Sc2AsTe (space group R3m)
functional: SCAN+rVV10
volume of the conventional unit cell (hexagonal axes): 273.4 Å³
number of atoms in the cell: 12

ThCu₂P₂ (space group No. 164)
functional: LAK
conventional cell volume (Z = 1): 93.90 Å³
volume per atom: 18.78 Å³

Sc2Pd3 (space group Cmcm)
functional: r2SCAN meta-GGA
unit cell volume: 342.4 Å³
number of formula units Z: 4

Rb2CeNdSe4 (space group P2/m)
functional: r2SCAN+rVV10
volume of the unit cell: 260.4 Å³
number of atoms in the cell: 8

GePS (space group No. 12)
functional: r2SCAN+rVV10
unit cell volume (12 atoms): 268.9 Å³

Sn2SiGe5 (space group Cm)
functional: DFT (PBEsol)
unit-cell volume (16 atoms): 401.7 Å³

La₆GaTe₅ (space group No. 164)
functional: rev-vdW-DF2
cell volume V (12 atoms): 396.8 Å³

Rb₂KRhH₆ (space group No. 225)
functional: r2SCAN meta-GGA
cell volume V (40 atoms): 625.2 Å³
volume per atom: 15.63 Å³

Sc₃HfC₂Sb₂ (space group No. 156)
functional: PET-OMat-S (machine-learned potential)
conventional cell volume (8 atoms): 143.4 Å³
volume per atom: 17.93 Å³

alpha-cristobalite GeO2 (space group P41212)
functional: r2SCAN meta-GGA
unit-cell volume (12 atoms): 176.4 Å³

Pb₂GeSTe₂ (space group No. 156)
functional: DFT (PBEsol)
cell volume V (Z = 1): 169.4 Å³

HfIr (space group No. 123)
functional: r2SCAN meta-GGA
conventional cell volume (2 atoms): 34.39 Å³